DFT results

AgAs2BaMn (space group I-4m2); DFT (r2SCAN); convex hull distance ΔE_hull 60 meV/atom; crystal binding energy relative to isolated atoms 3.51 eV/atom; D(EF) 0.26 per eV per atom; band value of the electronic specific heat coefficient 3.05 mJ/(mol K²); D_calc 6.27 g/cm³
CrFeGaRu (space group F-43m); PBEsol+DMFT; Sommerfeld parameter γ 26.132 mJ/(mol K²)
SnGe2Se3 (space group P3m1); r2SCAN+rVV10; heat capacity at constant volume (50 K) 72.6 J/(mol K); heat capacity at constant volume (100 K) 120.0 J/(mol K); heat capacity at constant volume (200 K) 141.0 J/(mol K); heat capacity at constant volume (298 K) 145.8 J/(mol K); heat capacity at constant volume (600 K) 148.8 J/(mol K); heat capacity at constant volume (1000 K) 149.4 J/(mol K)
tau-boride B6Ni21Tm2; DFT (r2SCAN); convex hull distance ΔE_hull 0.0 meV/atom; D(EF) 0.51 per eV per atom; band value of the electronic specific heat coefficient 35.1 mJ/(mol K²); D_calc 9.27 g/cm³; μ_net without 4f moments 1.01 μB per formula unit
O2ScTeY (space group P21/m); DFT (r2SCAN); vibrational entropy at 50 K 12.0 J/(mol K); vibrational entropy at 100 K 38.5 J/(mol K); vibrational entropy at 200 K 88.0 J/(mol K); vibrational entropy at 298 K 126.5 J/(mol K); vibrational entropy at 600 K 205.5 J/(mol K); vibrational entropy at 1000 K 267.5 J/(mol K)
Ni3Pt2 (space group R-3m); DFT (r2SCAN); convex hull distance ΔE_hull 64 meV/atom; crystal binding energy relative to isolated atoms 5.11 eV/atom; D(EF) 0.70 per eV per atom; band value of the electronic specific heat coefficient 8.20 mJ/(mol K²); D_calc 14.59 g/cm³; DFT+SOC formation energy -0.043 eV/atom
Cu8Rh (space group I4/mmm); DFT (r2SCAN); convex hull distance ΔE_hull 7 meV/atom; crystal binding energy relative to isolated atoms 4.06 eV/atom; D(EF) 0.39 per eV per atom; band value of the electronic specific heat coefficient 8.28 mJ/(mol K²); D_calc 9.60 g/cm³
AsMg2P3Sn2 (space group C2); r2SCAN+rVV10; vibrational entropy at 50 K 27.2 J/(mol K); vibrational entropy at 100 K 76.8 J/(mol K); vibrational entropy at 200 K 168.0 J/(mol K); vibrational entropy at 298 K 235.2 J/(mol K); vibrational entropy at 600 K 366.4 J/(mol K); vibrational entropy at 1000 K 467.2 J/(mol K)